| compound | space group | system | method | remark | result |
|---|---|---|---|---|---|
| RbSrSbCl6 | P312 | - | HSE06 | - | lowest zone-center optical phonon frequency (negative if imaginary) 28.66 cm^-1 |
| Cs2MgCdBi2 | P-4m2 | - | r2SCAN+rVV10 | - | hole effective mass in the ab plane 0.28 m0; hole effective mass along the c axis 2.6 m0 |
| Ba8CaAu4 | C2/m | - | r2SCAN | - | calcium site moment 0.13 μ_B |
| Ta3MoGe2C2 | P3m1 | - | PBEsol+DMFT | - | largest local d moment surviving at long times in the paramagnet 0.068 μ_B; maximum short-time (τ = 0) d-shell moment 1.738 μ_B; effective mass enhancement 1.030 |
| Ga2SbAs | I-42d | antimony-site vacancy | r2SCAN+rVV10 with HSE06 band edges | - | no. of unpaired electrons for defect charge +1 0.00; no. of unpaired electrons for defect charge -1 0.00; no. of unpaired electrons for defect charge -2 1; no. of unpaired electrons for defect charge -3 0.00 |
| ZrTiTa2Mo6 | Amm2 | biaxially strained by -1.5% in the (001) plane | WC | - | electronic density of states near the Fermi level (within about 0.2 eV) 0.843 states/eV per atom |
| In3Ga2N2Sb3 | C2 | - | optB88-vdW | doubtful: it includes the strain energy of another functional's geometry | E_f 0.0 eV/atom |
| CoMoTe4 | R3m | - | r2SCAN+rVV10 | - | shear modulus 24 GPa; Young's modulus of elasticity 61 GPa |
| C10H10Cl3MnN2O | P-1 | - | r2SCAN+rVV10 | - | distance to the convex hull 205 meV atom⁻¹; crystal binding energy relative to isolated atoms 4.81 eV/atom; crystal density 1.86 g/cm^3 |
| MgHgSn | F-43m | - | r2SCAN+rVV10 | - | volume 26 A^3/atom |
| MgZn3S4 | I-42m | - | r2SCAN | - | hole polaron binding energy (Fröhlich model) 57 meV; electron Fröhlich polaron binding energy 28 meV |
| Cd2AsP | P212121 | - | r2SCAN+rVV10 | - | E_f -0.1 eV/atom |
| Ca3MoO6 | R-3 | interstitial O | the study of a defect in HSE06 (with r2SCAN's lattice and size correction) | - | defect PL peak position (HSE06) 0.95 eV; HSE06 classical barrier for carrier capture ΔEb 0.15 eV |
| Ti3SnO8 | P2 | - | r2SCAN | - | dE_g/dP 16.8 meV/GPa; computed volumetric deformation potential of the energy gap -3.63 eV; computed rate of change of the minimum vertical gap with the natural logarithm of volume -3.14 eV; K 217 GPa |
| Mg2OS | Pmmn | holes | r2SCAN + spin-orbit coupling | - | highest power factor normalised by the relaxation time at 300 K 18 ×10¹⁰ W/(m K² s); highest power factor normalised by the relaxation time at 600 K 34 ×10¹⁰ W/(m K² s); highest power factor normalised by the relaxation time at 900 K 47 ×10¹⁰ W/(m K² s) |
| VCrPd6 | P4/mmm | silver atom occupying a palladium lattice site (next to 4 Cr and 8 Pd), substituted fraction x = 1/24 | SOGGA | - | electronic density of states near the Fermi level (within about 0.4 eV) 0.988 states/eV per atom; spin polarization P close to the Fermi level 57.71 %; total spin moment per cell 14.96 μ_B; highest spin magnetic moment among all atomic sites 3.112 μ_B |
| TiPdAg2 | P4mm | - | r2SCAN | - | ρλ figure of merit along the worst transport axis 16.6 ×10⁻¹⁶ Ω m² |
| TlUBr5 | C2/c | - | r2SCAN+U shifted to the HSE06 gap | - | index of refraction at 589 nm for light polarized 14° from the c-axis 1.87; n (E ∥ b, λ = 589 nm) 1.95; n(589 nm) at 38° from the a axis 1.98 |
| Cd3SeS2 | Fdd2 | - | Boltzmann equation in r2SCAN+rVV10 | - | κph anisotropy ratio (max/min, 300 K, r2SCAN-BTE) 1.09; lattice thermal conductivity along the least conductive direction at 300 K (BTE, r2SCAN) 4.08 W/mK; mean ratio of phonon line width to phonon frequency at 300 K (DFT-BTE, r2SCAN) 1.76 %; BTE-calculated mean phonon thermal conductivity κph at 300 K using the r²SCAN functional 4.27 W/mK |
| CsKGe2F6 | Pm | - | r2SCAN | - | volume 20 A^3/atom |
| CsKTiF6 | P312 | - | PBEsol | - | elastic constant C33 16.64 GPa; elastic constant C44 7.66 GPa; isotropic Poisson ratio (VRH) 0.325; longitudinal sound speed in the polycrystalline material 3.047 km/s; shear sound speed (polycrystalline) 1.550 km/s; elastic Debye temperature θD 185.9 K |
| SnZrO3 | R-3 | 2D slab, 2-layer | r2SCAN+rVV10 | - | cleaving energy 0.2 J m⁻² |
| BiIn2IrO8 | Cmmm | - | r2SCAN | - | phonon contribution to the Helmholtz free energy (T = 50 K) 65 meV atom⁻¹; phonon contribution to the Helmholtz free energy (T = 100 K) 63 meV atom⁻¹; phonon contribution to the Helmholtz free energy (T = 200 K) 53 meV atom⁻¹; phonon contribution to the Helmholtz free energy (T = 298 K) 36 meV atom⁻¹; phonon contribution to the Helmholtz free energy (T = 600 K) -54 meV atom⁻¹; phonon contribution to the Helmholtz free energy (T = 1000 K) -228 meV atom⁻¹ |
| Y3PtIn3Sn2 | - | thin (10-10)-oriented layer, thickness ≈ 13 Å, indices referred to the ordered cell | HSE12s+SOC | - | computed VBM–CBM gap 0.0 eV |